| Formula | Space group | Method | Bulk elastic modulus [GPa] | measured |
|---|---|---|---|---|
| Ni8Sc5Y3 | Pm-3m | r2SCAN | 104 | - |
| rutile NbO2 | - | HISS | 284 | NbO2 (phase not stated): bulk modulus = 236 GPa (298 K, adiabatic) |
| Al4Au2Sr3 | C2/m | r2SCAN | 50 | - |
| F4V | P2_1/c | r2SCAN | 20 | - |